With r2SCAN+rVV10, we obtain for tetragonal GeO$_2$ (100) grown on Lu$_2$O$_3$ (110) an ideal work of separation of 1.04 J/m2, a shortest distance across the interface of 1.77 Å and a potential step due to the interface dipole of 1.91 eV. Calculations on InAs (110) grown on As$_2$Te$_3$ (201) with r2SCAN+rVV10 yield an ideal work of separation of 0.293 J/m2, a shortest distance across the interface of 3.03 Å and a potential step due to the interface dipole of 0.340 eV. Calculations on tetragonal HfO$_2$ (100) grown on CaTiO$_3$ (010) with r2SCAN+rVV10 yield an ideal work of separation of 2.07 J/m2, a shortest distance across the interface of 1.93 Å and a potential step due to the interface dipole of -0.729 eV. Calculations on I41/amd YPO4(100) on I41/amd ZrSiO4(100) with r2SCAN+rVV10 yield an ideal work of separation of 2.15 J/m2, a shortest distance across the interface of 2.22 Å and a potential step due to the interface dipole of -0.161 eV. With r2SCAN+rVV10, we obtain for ZrMo$_2$ (100) grown on Cu (100) an ideal work of separation of 3.51 J/m2, a shortest distance across the interface of 2.49 Å and a ΔΦ (ZrMo$_2$ relative to Cu) of -0.636 eV. With r2SCAN+rVV10, we obtain for ZnSiAs$_2$ (110) grown on ZnGeP$_2$ (110) a work of separation W$_{sep}$ of 1.98 J/m2, a minimum film–substrate interatomic distance of 2.25 Å and an interface dipole barrier of -0.13 eV. With r2SCAN+rVV10, we obtain for CoSi (111) grown on Cu$_3$Ge (100) an ideal work of separation of 3.01 J/m2, a shortest distance across the interface of 2.27 Å and a ΔΦ (CoSi relative to Cu$_3$Ge) of 0.24 eV. With r2SCAN+rVV10, we obtain for FeNi$_3$ (110) grown on ScPtSb (110) (remark: this method failed a lab check: work of separation) an ideal work of separation of 3.12 J/m2.